Q: What does r2SCAN+rVV10 give for the interface between Rh(111) and LaAlO3(10−14) (rhombohedral perovskite structure) (remark: this method failed a lab check: a work of adhesion's change between two substrates)?
A: The separation work is 1.44 J m-2, the work of adhesion W_ad (at most 2γ_metal) is 1.44 J m-2 and the wetting angle is 117 °.